DFT results

## RuNiMnGe in F-43m
DFT (r2SCAN) results
enthalpy of formation: -0.29 eV per atom

## W2NbB2 in P4/mbm
LAK results
enthalpy of formation: -0.31 eV per atom